Simulation summary

* TlNi(BO$_3$)$_2$ (R$\bar{3}$): r2SCAN+U average electron effective mass 1.60 mₑ
* Ti$_6$Al$_2$O (Fm$\bar{3}$m): SCAN+rVV10 calculated ε(lowest unoccupied) − ε(highest occupied) 0.000 eV
* HfVSi$_2$O$_7$ (C2): BEEF-vdW (remark: doubtful) average electron effective mass 1.01 mₑ
* Au$_3$InSb$_2$ (I4/mmm): DFT-r2SCAN stiffness coefficient c$_{11}$ 111 GPa, stiffness coefficient c$_{12}$ 103 GPa, stiffness coefficient c$_{13}$ 45.3 GPa, stiffness coefficient c$_{33}$ 113 GPa, stiffness coefficient c$_{66}$ 62.3 GPa
* Ba$_2$SrTi$_3$O$_9$ (Cm), under +4.5% shear between [001] and [100]: TPSS average electron effective mass 0.88 mₑ
* Cu$_{23}$In$_6$ (Fm$\bar{3}$m): DFT-r2SCAN enthalpy of formation 0.0 eV per atom
* cubic YAg(110) on top of monoclinic Sr$_2$B$_2$O$_5$(101): r2SCAN+rVV10 with HSE06 band edges (remark: this method failed a lab check: a barrier's change between two metals on one substrate) Schottky barrier height for electrons 0.74 eV, Schottky barrier height for holes 5.43 eV
* Ti$_8$NiSb$_2$ (C2/m): DFT-r2SCAN NN Ti–Ni separation 2.41 Å, minimum Ti–Ti interatomic distance 2.55 Å, NN Ti–Sb separation 2.80 Å